## monoclinic Bi1 La4 S2 Sb1 (No. 10), 121Sb Mössbauer spectroscopy
r2SCAN+rVV10 results
δ(Sb) relative to InSb: 1.16 mm/s
Sb quadrupole interaction eQV_zz: -0.75 mm/s
antimony electric field gradient (Vzz): 1.71 ×10²¹ V/m²
electric field gradient asymmetry η at the antimony nucleus: 0.11

## cubic Cu3 Er3 Sb4 (No. 220), 121Sb Mössbauer spectroscopy
r²SCAN results
δ(Sb) relative to InSb: 1.26 mm/s
Sb quadrupole interaction eQV_zz: 7.25 mm/s
antimony electric field gradient (Vzz): -16.5 ×10²¹ V/m²
electric field gradient asymmetry η at the antimony nucleus: 0.00